Calculated properties

GW (G0W0@HSE06) gives BaP$_2$Sn$_2$ [R-3m] (start: HSE06) a theoretical band gap E$_g$ of 0.30 eV.
r2SCAN+U gives ilmenite-type Cl$_3$MnNa a theoretical band gap E$_g$ of 4.55 eV.
r2SCAN+rVV10 predicts that PaTe2I2 [C2/m] has a theoretical band gap E$_g$ of 0.00 eV.
r2SCAN+rVV10 gives AgSn2SbSe4 [P2/m] a theoretical band gap E$_g$ of 0.00 eV.
vdW-DF-cx predicts that La2Ag3Pd [Pmm2] has a theoretical band gap E$_g$ of 0.00 eV.
HSE predicts that N$_2$SZr$_3$ [P6$_3$/mmc] has a theoretical band gap E$_g$ of 0.00 eV.
HSE predicts that a random solid solution of GaP$_{0.107}$As$_{0.893}$ [P6$_3$mc] has a theoretical band gap E$_g$ of 1.49 eV.
r²SCAN gives CdCu$_2$Pt$_4$Sc$_8$Zn [P2/m] (-1.6% biaxial strain in the (001) plane) a theoretical band gap E$_g$ of 0.00 eV.
HSE predicts that hexagonal BMg$_3$N$_3$ has a theoretical band gap E$_g$ of 2.59 eV.
HSE predicts that BaAuPuS3 [Cmcm] has a theoretical band gap E$_g$ of 1.76 eV.
r2SCANh predicts that KTaO3 [Pm-3m] has a theoretical band gap E$_g$ of 3.43 eV. Experimentally, it has a band gap of 3.5 eV (perovskite, approximate).
HSE gives Cl$_3$Ti [P-1] a theoretical band gap E$_g$ of 2.58 eV.